Simulation summary

KZnAs [P63/mmc] by PET-OMAD-S (machine-learned potential) -> lowest optical phonon frequency at Γ (imaginary shown as negative) 45.86 cm-1, mean linear expansion coefficient α at room temperature 28.51 ×10⁻⁶ K⁻¹, linear thermal expansion coefficient perpendicular to the c axis at room temperature 13.55 ×10⁻⁶ K⁻¹, c-axis coefficient of thermal expansion (CTE) at room temperature 58.44 ×10⁻⁶ K⁻¹, overall Grueneisen parameter (T = 300 K) 1.787, Cp (300 K) 75.36 J/(mol K)
AgAl3 [Pm-3m] by PET-OMAD-S (machine-learned potential) -> lowest optical phonon frequency at Γ (imaginary shown as negative) 114.0 cm-1, mean linear expansion coefficient α at room temperature 19.08 ×10⁻⁶ K⁻¹, overall Grueneisen parameter (T = 300 K) 2.183, Cp (300 K) 97.36 J/(mol K), absolute entropy at 298.15 K 137.60 J/(mol K)
HgCdS2 [R3m] by PET-OMAD-S (machine-learned potential) -> lowest optical phonon frequency at Γ (imaginary shown as negative) 29.83 cm-1, mean linear expansion coefficient α at room temperature 3.879 ×10⁻⁶ K⁻¹, overall Grueneisen parameter (T = 300 K) 0.447, Cp (300 K) 93.52 J/(mol K), absolute entropy at 298.15 K 160.72 J/(mol K)
In2GaSb3 [I-4m2] by DFT (PBEsol) -> lowest optical phonon frequency at Γ (imaginary shown as negative) 34.74 cm-1, mean linear expansion coefficient α at room temperature 5.592 ×10⁻⁶ K⁻¹, overall Grueneisen parameter (T = 300 K) 0.617, Cp (300 K) 144.96 J/(mol K), absolute entropy at 298.15 K 256.44 J/(mol K)